When Sc2CaTe3 (No. 164) is calculated with PBEsol (remark: without LO-TO splitting), the highest Γ-point phonon frequency is 220 cm-1.
When NiAsS (P213) is calculated with HSE06, the theoretical E_g (one spin channel) is 2.21 eV.
When AlCu6Ni (No. 123) is calculated with LDA, the density of electronic states g(E) within roughly 0.2 eV on either side of the Fermi level is 0.414 states/eV per atom.
When Zn4Cu4Sr3(110) (No. 71) is calculated with r²SCAN, the workfunction is 2.69 eV.
We ran HSE06 on Ga2Sr4O7 (No. 14) and found that its theoretical smallest valence-to-conduction band separation at the same k-point is 4.79 eV and its theoretical electronic band gap E_g with SOC included is 4.78 eV.
We ran r²SCAN on CrNdAsO (No. 129) and found that its ρ is 6.57 g/cm³, its decomposition energy ΔE_d (compound minus competing phases) is 16 meV/atom and its total density of states (TDOS) at E_F is 0.45 per eV per atom.
We ran r²SCAN on BeMgO2 (No. 33) and found that its conduction-band Fröhlich electron–phonon coupling constant is 1.60, its polaronic binding energy of a conduction electron is 167 meV, its conduction-band polaron mass is 0.59 m0, its hole Fröhlich coupling constant is 3.32, its hole polaron binding energy is 359 meV and its ⟨ħω_LO⟩ is 102 meV.
When rhodium diphosphide (RhP2) (No. 58) is calculated with r²SCAN, the ρ × λ (worst axis) is 26.8 ×10⁻¹⁶ Ω m².
When La2Au4ZnBi (P-3m1) is calculated with r²SCAN, the elastic modulus c11 is 111 GPa, the elastic modulus c12 is 78.1 GPa, the elastic modulus c13 is 64.2 GPa, the elastic modulus c33 is 95.6 GPa, the elastic modulus c44 is 25.4 GPa and the elastic modulus c14 is -8.3 GPa.
When Ni3Sr2F10 (No. 12) is calculated with r2SCAN+U, the elastic modulus c46 is 6.8 GPa.
We ran r²SCAN on Al3Ag (No. 2) and found that its EFG tensor eigenvalue V_zz for Ag is -1.23 ×10²¹ V/m² and its Ag quadrupolar asymmetry parameter η_Q is 0.68.
We ran r2SCAN with spin–orbit coupling on holes in Ge3TeSe2 (P3m1) (remark: The undoped crystal's own electrons and holes change the coefficient by 10 μV/K or more up to 10¹⁸ per cm³ at 600 K and up to 10¹⁹ at 900 K, and the second set's often at heavier doping and lower temperature too. Those values, of which some even have their sign reversed, hang on the gap, and on giving electrons and holes the same relaxation time. r2SCAN usually makes a gap too narrow. HSE06 gives these bands a gap of 0.55 eV) and found that its S at carrier concentration 1e+18 cm⁻³ and T = 300 K is 469 μV K⁻¹, its S at carrier concentration 1e+19 cm⁻³ and T = 300 K is 274 μV K⁻¹, its S at carrier concentration 1e+20 cm⁻³ and T = 300 K is 102 μV K⁻¹ and its S at carrier concentration 1e+21 cm⁻³ and T = 300 K is 44 μV K⁻¹.
When Ga2SSeTe (No. 8) is calculated with PET-OMat-S+D3(BJ) (machine-learned potential), the bulk modulus B_0 is 31 GPa.
We ran r²SCAN on Mg5ScLa2 (No. 139) and found that its ΔH_f is -0.06 eV per atom.
We ran r2SCAN+rVV10 on tetragonal TaO2(100) on top of trigonal ZrS2(0001) (remark: this method failed a lab check: work of separation) and found that its work of separation W_sep is 0.24 J/m^2.
When W2Nd3Li3O12 (No. 230) is calculated with r²SCAN, the ratio of bulk to shear moduli (K/G) is 1.82, the longitudinal elastic wave velocity (v_l) is 5.82 km s⁻¹, the shear sound velocity is 3.27 km s⁻¹, the average sound speed v_avg is 3.64 km s⁻¹, the characteristic Debye temperature Θ is 471 K and the theoretical minimum κ_L is 1.3 W/(m·K).
When AgYBaSe3 (No. 11) is calculated with r2SCAN+rVV10, the elastic modulus c46 is -0.4 GPa.
We ran HSE06 on Ni on Cd's site in Cd3BeTe4 (I-42m) (site 2a at 0 0 0) and found that its charge-state transition level (0/-) referenced to the VBM is 1.05 eV and its charge-state transition level (0/-) under the CBM is 1.02 eV.
We ran r²SCAN on americium (Am) (No. 225) and found that its mean Bader charge on americium atoms is 0.00 e.
When Rh5Zn (P4/mmm) is calculated with r²SCAN, the 4d-projected local density of states at the Fermi level per eV per rhodium atom is 1.43 and the 3d-projected local density of states at the Fermi level per eV per zinc atom is 0.033.
When Pt2LaSi2 (No. 129) is calculated with r²SCAN, the plasma energy is 4.56 eV, the r.m.s. Fermi speed is 5.34 ×10⁵ m/s, the figure of merit ρ_0λ is 13.5 ×10⁻¹⁶ Ω m², the min. plasma freq. is 2.37 eV, the maximum plasma frequency is 5.33 eV and the resistivity–mean free path product along the best axis is 10.1 ×10⁻¹⁶ Ω m².
We ran r2SCAN with spin–orbit coupling on TaCsSBr4 (No. 5) and found that its energy separation of the spin-split valence bands is 26 meV, its CB spin splitting is 13 meV and its spin-splitting parameter α of the conduction band is 0.15 eV Å.
We ran r²SCAN on GaAlZnSiAs4 (No. 82) and found that its bulk modulus B_0 is 75 GPa.
When YInSn2 (P4/mmm) is calculated with r²SCAN, the density of states at the Fermi energy is 0.42 per eV per atom.